First-principles data

TiPtS2Te2 (P2/m) by DFT-LDA (remark: doubtful: it relaxed to a cell whose proportions differ from the given one's by over 8%) => unit cell volume 124.8 Å³, number of formula units Z 1
ordered Mg0.75Zn0.25O (Cmmm) by MS-B86bl => unit cell volume 155.1 Å³, number of atoms in the cell 16, volume per atom 9.696 Å³